Calculated properties

Compound, Space group, Method, Refractive index at 589 nm (across c), Refractive index at 589 nm (along c)
TlAlF4 (thallium tetrafluoroaluminate), P4/mmm, r2SCAN shifted to the HSE06 gap, 1.72, 1.65
Rb2GdDyO4 (rubidium gadolinium dysprosium oxide), P-3m1, r2SCAN shifted to the HSE06 gap, 1.90, 1.83